Simulation summary

compound	symmetry	theory	result
PtNi3SnSi	P3m1	SevenNet-l3i5 (machine-learned potential)	unit cell volume (12 atoms) 164.5 Å³
V2TiReS8	Pm	rVV10	volume of the unit cell 436.6 Å³; number of atoms in the cell 24
tetragonal CrV$_{7}$	I4/mmm, No. 139	DFT-r2SCAN	cell volume V (16 atoms) 207.6 Å³
MnNiSe2	P-4m2	DFT (LDA)	volume of the conventional unit cell 68.73 Å³; number of formula units Z 1